Lu2AlSi2 in Immm was studied in DFT-PBE, where its volume of the conventional unit cell (Z = 2) equals 191.3 Å³.